trigonal VTiGeN in No. 164 by DFT (r2SCAN) => L* value 79, a* 0.00, CIELAB yellow-blue coordinate b* 6, CIELAB chroma C* 6
monoclinic ordered YSe0.2S0.8 in No. 12 by DFT (r2SCAN) => L* value 87, a* -3, CIELAB yellow-blue coordinate b* 32, CIELAB chroma C* 32
NiCuGa4 in I4/mcm by DFT (r2SCAN) => L* value 80, a* 3, CIELAB yellow-blue coordinate b* -4, CIELAB chroma C* 5
Sc2AsTe in P63/mmc by DFT (r2SCAN) => L* value 65, a* 3, CIELAB yellow-blue coordinate b* 0.00, CIELAB chroma C* 3
orthorhombic ordered Sc3.5Ga1.5N in No. 65 by DFT (r2SCAN) => L* value 76, a* 2, CIELAB yellow-blue coordinate b* 1, CIELAB chroma C* 2
hexagonal CoTi3Hf3Te2 in No. 189 by DFT (r2SCAN) => L* value 77, a* 1, CIELAB yellow-blue coordinate b* 6, CIELAB chroma C* 6
cubic Ni16Mn6As7 in No. 225 by DFT (r2SCAN) => L* value 75, CIELAB yellow-blue coordinate b* 1, CIELAB chroma C* 3
cubic CuCoZrSc in No. 216 by DFT (r2SCAN) => L* value 75, a* 6, CIELAB yellow-blue coordinate b* 11, CIELAB chroma C* 13